First-principles data

## cubic SnFe3 in Fm-3m
PBEsol results
unit cell volume: 208.3 Å³
number of atoms in the cell: 16

## monoclinic Sc5GeSe5 in C2/m
HSE06 results
unit cell volume (22 atoms): 483.2 Å³
volume per atom: 21.96 Å³

## orthorhombic HgMgBaSb2 in Pnma
HSE06+D3 results
unit cell volume: 592.6 Å³
number of atoms in the cell: 20

## cubic BiTiO3 in Pm-3m
PET-OMat-S (machine-learned potential) results
unit cell volume (5 atoms): 62.33 Å³

## KNaCdTe2 in I-4m2
LDA results
unit cell volume (10 atoms): 305.9 Å³
volume per atom: 30.59 Å³

## B2 InPd
r²SCAN results
unit cell volume (Z = 1): 34.86 Å³

## monoclinic ScP3O9 in Cc
r²SCAN+rVV10 results
unit cell volume (52 atoms): 675.0 Å³

## triclinic W2CuLaO8 in P-1
r²SCAN results
unit cell volume (12 atoms): 167.2 Å³

## hexagonal VTaB4 in P6/mmm
LDA results
unit cell volume (6 atoms): 49.13 Å³

## hexagonal AcRbTe2 in P63/mmc
PET-MAD-S 1.6 (machine-learned potential) results
unit cell volume (Z = 2): 345.9 Å³

## Bi in I4/mmm
r²SCAN+rVV10 results
unit cell volume (4 atoms): 134.1 Å³
volume per atom: 33.53 Å³

## monoclinic Sc2ZnGeN4 in Pm
PET-MAD-S 1.6 (machine-learned potential) results
unit cell volume (Z = 1): 103.5 Å³

## rhombohedral BiV3Sb in R-3m
PET-MAD-S 1.6 (machine-learned potential) results
unit cell volume (hexagonal axes): 549.0 Å³
number of atoms in the cell: 30

## orthorhombic Ni2Hf2P in Cmcm
r²SCAN results
unit cell volume: 303.8 Å³
number of atoms in the cell: 20
volume per atom: 15.19 Å³

## α-Ti
MACE-MPA-0 (machine-learned potential) results
unit cell volume: 34.55 Å³
number of atoms in the cell: 2

## orthorhombic Ir3RuO8 in Immm
r²SCAN results
unit cell volume: 253.7 Å³
number of atoms in the cell: 24
volume per atom: 10.57 Å³

## hexagonal Zr6SiB11 in P-62m
r²SCAN results
unit cell volume: 193.9 Å³
number of atoms in the cell: 18
volume per atom: 10.77 Å³

## Ge7Si in R3m
PET-OMat-S (machine-learned potential) results
unit cell volume (hexagonal axes): 561.9 Å³
number of atoms in the cell: 24

## tetragonal Al2NaKSi2 in P4mm
PBEsol results
unit cell volume: 136.8 Å³
number of atoms in the cell: 6
volume per atom: 22.80 Å³

## La2AgPtGa4Al8 in I4/mmm
r²SCAN results
unit cell volume: 614.3 Å³
number of atoms in the cell: 32

## monoclinic ReW2S6 in Cm
rev-vdW-DF2 results
unit cell volume (18 atoms): 318.9 Å³

## tetragonal Pd3CaBa2Sb4 in P-4m2
r²SCAN+rVV10 results
unit cell volume (10 atoms): 263.8 Å³
volume per atom: 26.38 Å³

## In5GaTe2Se4 in P3m1
PET-OMat-S+D3(BJ) (machine-learned potential) results
unit cell volume: 363.6 Å³
number of formula units Z: 1

## rocksalt MgS in Fm-3m
PBEsol results
unit cell volume: 138.9 Å³
number of atoms in the cell: 8
volume per atom: 17.36 Å³